| compound | symmetry | functional | remark | K/G | longitudinal elastic wave velocity (vl) [km/s] | transverse elastic wave velocity vt [km/s] | average elastic wave velocity vm [km/s] | Debye temp. [K] | minimum lattice contribution to the thermal conductivity [W/(m K)] |
|---|---|---|---|---|---|---|---|---|---|
| orthorhombic BaMg2Ag intermetallic | Cmcm, #63 | DFT (r2SCAN) | metallic, and in good metals electrons carry most of the heat | 1.72 | 3.39 | 1.94 | 2.16 | 208 | 0.42 |
| monoclinic MnCrSbF6 | C2/c, #15 | r²SCAN+U | - | 3.65 | 4.10 | 1.84 | 2.07 | 243 | 0.67 |
| monoclinic calcium bismuth iron oxide (CaBiFeO5) | P2_1/c, #14 | r²SCAN+U | - | 2.41 | 5.08 | 2.63 | 2.94 | 352 | 0.93 |
| La2ZrSe5 | Pnma | r²SCAN+rVV10 | - | 2.02 | 4.30 | 2.35 | 2.62 | 267 | 0.59 |
| monoclinic La3Zn4Al2 intermetallic | C2/m, #12 | DFT (r2SCAN) | metallic, and in good metals electrons carry most of the heat | 1.73 | 4.27 | 2.44 | 2.71 | 281 | 0.62 |
| rhombohedral manganese hafnium titanium oxide (Mn2HfTiO6) | R3, #146 | r²SCAN+U | - | 2.27 | 6.85 | 3.61 | 4.03 | 534 | 1.5 |
| MgRu2O6 | P321 | DFT (r2SCAN) | - | 1.79 | 8.08 | 4.57 | 5.08 | 699 | 2.0 |
| rhombohedral calcium rhodium silicide (Ca2RhSi) | R3m, #160 | r²SCAN+rVV10 | metallic, and in good metals electrons carry most of the heat | 2.99 | 4.06 | 1.95 | 2.20 | 217 | 0.49 |
| Cu2CdGeTe3S | Cm | r²SCAN+rVV10 | - | 2.51 | 3.94 | 2.01 | 2.25 | 227 | 0.51 |
| monoclinic Mn2CrSbO6 | P2_1/c, #14 | r²SCAN+U | - | 2.06 | 7.34 | 3.98 | 4.44 | 601 | 1.8 |
| tetragonal Zr5NbRu4 intermetallic | P4/mmm, #123 | DFT (r2SCAN) | metallic, and in good metals electrons carry most of the heat | 2.20 | 5.62 | 2.99 | 3.34 | 380 | 0.94 |
| Sr2MgNi4Ge3 | P-4m2 | DFT (r2SCAN) | metallic, and in good metals electrons carry most of the heat | 2.57 | 4.68 | 2.37 | 2.66 | 303 | 0.77 |
| hexagonal niobium tin carbide (Nb3SnC2) | P6_3/mmc, #194 | DFT (r2SCAN) | metallic, and in good metals electrons carry most of the heat | 1.99 | 6.36 | 3.49 | 3.89 | 477 | 1.3 |
| orthorhombic LaMg2Ag intermetallic | Cmcm, #63 | DFT (r2SCAN) | metallic, and in good metals electrons carry most of the heat | 2.00 | 4.05 | 2.22 | 2.47 | 251 | 0.55 |
| tetragonal lanthanum nickel rhodium silicide (La2NiRh3Si4) | P-4m2, #115 | DFT (r2SCAN) | metallic, and in good metals electrons carry most of the heat | 5.60 | 4.93 | 1.87 | 2.13 | 244 | 0.72 |
| C13H12O2 | P-1 | r²SCAN+rVV10 | - | 2.10 | 3.93 | 2.12 | 2.37 | 340 | 1.1 |
| cubic Na2MoO3(SeO3) | P2_13, #198 | DFT (r2SCAN) | - | 1.89 | 4.70 | 2.62 | 2.91 | 356 | 0.93 |
| CaScBi | P4/nmm | r²SCAN+rVV10 | metallic, and in good metals electrons carry most of the heat | 1.52 | 3.93 | 2.33 | 2.58 | 251 | 0.51 |
| hexagonal SrCuZn intermetallic | P-6m2, #187 | DFT (r2SCAN) | metallic, and in good metals electrons carry most of the heat | 2.76 | 3.61 | 1.79 | 2.00 | 208 | 0.49 |
| trigonal TaNbCS2 | P3m1, #156 | r²SCAN+rVV10 | metallic, and in good metals electrons carry most of the heat | 1.59 | 4.39 | 2.57 | 2.85 | 336 | 0.83 |
| tetragonal cobalt zinc germanide (Co4ZnGe6) | I-42m, #121 | DFT (r2SCAN) | metallic, and in good metals electrons carry most of the heat | 1.93 | 5.63 | 3.11 | 3.47 | 425 | 1.1 |
| tetragonal MgCu4 intermetallic | I4/m, #87 | DFT (r2SCAN) | metallic, and in good metals electrons carry most of the heat | 2.79 | 4.90 | 2.41 | 2.71 | 346 | 1.0 |
| monoclinic V4MnFe intermetallic | C2/m, #12 | DFT (r2SCAN) | metallic, and in good metals electrons carry most of the heat | 1.26 | 5.59 | 3.47 | 3.83 | 487 | 1.3 |
| Ag2Au2Zn7 | C2/m | DFT (r2SCAN) | metallic, and in good metals electrons carry most of the heat | 3.83 | 3.80 | 1.67 | 1.89 | 227 | 0.65 |